Simulation summary

Within mBEEF, CsCl-type VRu is found to have a unit cell volume of 26.46 Å³ and a number of atoms in the cell of 2.
trigonal LiCdSBr (P3m1, #156) was studied in DFT (LDA), where its conventional cell volume (Z = 1) equals 95.65 Å³.
monoclinic Cm(OH)₂Br (P2₁/m, #11) was studied in DFT-r2SCAN, where its volume of the conventional unit cell equals 160.0 Å³, its number of atoms in the cell equals 12 and its volume per atom equals 13.33 Å³.
Cr₂AlC MAX phase (P6₃/mmc, #194) was studied in BEEF-vdW, where its cell volume V equals 89.68 Å³ and its number of formula units Z equals 2.